compound & space group & system & method & remark & E_f [eV/atom] \\
\hline
triclinic Ti2Mn6Ca7SrO23 & P1 & - & r²SCAN+U & - & -2.77 \\
orthorhombic (H3O)NO3·2H2O & P212121 & - & r²SCAN+rVV10 & - & -0.89 \\
LaxSr1−xRh2Ge2 (x = 0.25) & I4/mmm & randomly substituted solid solution & r2SCAN & - & -0.88 \\
Zn2Ga5Sn & Immm & - & r2SCAN & - & 0.13 \\
monoclinic HfLuGe4 & Pm & - & PET-OMAD-S (machine-learned potential) & - & -0.62 \\
orthorhombic ordered Ba0.5Ca0.5Cu2Si2 & Cmmm & - & LDA & doubtful: it includes the strain energy of another functional's geometry & -0.35 \\
tetragonal SnCd4Te5 & I4/mmm & - & r²SCAN+SOC & doubtful: it includes the strain energy of another functional's geometry & -0.37 \\
orthorhombic ZnCu2Mn2Hf & Imm2 & - & LAK & doubtful: it includes the strain energy of another functional's geometry & 0.39 \\
Mg4Pt7Ge6 & Im-3m & - & r2SCAN & - & -0.67 \\
monoclinic InMgAgSe3 & Cm & - & r²SCAN+rVV10 & - & -0.80 \\
monoclinic PuUTl2Br8 & P2/m & - & r²SCAN+U & - & -1.55 \\
Mg7Ga3 & P63mc & - & r2SCAN & - & -0.09 \\